Calculated properties

1. tetragonal Ga2CuAsTe2 [No. 119]: r2SCAN's bands fitted to HSE06's (with spin-orbit coupling) SOC-included HSE06 gap of the input bands 0.77 eV
2. rhombohedral Bi2TlKTe4 [No. 166], temperature: 600, bands: hse06, carriers: holes, doping: 19: r2SCAN's bands fitted to HSE06's (with spin-orbit coupling) SOC-included HSE06 gap of the input bands 0.21 eV
3. orthorhombic AuK2P [No. 63]: r2SCAN's bands fitted to HSE06's (with spin-orbit coupling) SOC-included HSE06 gap of the input bands 1.41 eV
4. monoclinic AlInNa2Ge4 [No. 9], temperature: 900, bands: hse06, carriers: electrons, doping: 19: r2SCAN's bands fitted to HSE06's (with spin-orbit coupling) SOC-included HSE06 gap of the input bands 0.75 eV
5. hexagonal Ba3BO3As [No. 194]: r2SCAN's bands fitted to HSE06's (with spin-orbit coupling) SOC-included HSE06 gap of the input bands 2.25 eV
6. orthorhombic CuYBaS3 [No. 63]: r2SCAN's bands fitted to HSE06's (with spin-orbit coupling) SOC-included HSE06 gap of the input bands 2.11 eV
7. tetragonal Mg5SeS4 [No. 139]: r2SCAN's bands fitted to HSE06's (with spin-orbit coupling) SOC-included HSE06 gap of the input bands 3.44 eV
8. Y3Ag2AuTe6 [P31m], temperature: 900, bands: hse06, carriers: holes, doping: 19: r2SCAN's bands fitted to HSE06's (with spin-orbit coupling) SOC-included HSE06 gap of the input bands 1.39 eV